{"compound": "BaSrNBr", "space_group": "R3m", "method": "DFT (r2SCAN)", "bulk modulus [GPa]": 45}
{"compound": "tetragonal Al2GaIn2P5", "space_group": "I-4m2", "method": "GFN1-xTB (tight binding)", "bulk modulus [GPa]": 71}
{"compound": "orthorhombic WSc2N4", "space_group": "Fddd", "method": "PET-MAD-S 1.6+D3(BJ) (machine-learned potential)", "bulk modulus [GPa]": 151}
{"compound": "Sc3Ru2Au", "space_group": "P4/mmm", "method": "SevenNet-0 (machine-learned potential)", "bulk modulus [GPa]": 142}
{"compound": "Rb2SnCl6", "space_group": "Fm-3m", "method": "r2SCAN+rVV10", "bulk modulus [GPa]": 18}
{"compound": "hexagonal ordered Zr3Ga0.5Al0.5", "space_group": "P-6m2", "method": "DFT (r2SCAN)", "bulk modulus [GPa]": 102}
{"compound": "orthorhombic VTa2Si6", "space_group": "C222", "method": "DFT (PBEsol)", "bulk modulus [GPa]": 192}
{"compound": "tetragonal Ni2IrTa", "space_group": "P4/mmm", "method": "SevenNet-l3i5 (machine-learned potential)", "bulk modulus [GPa]": 255}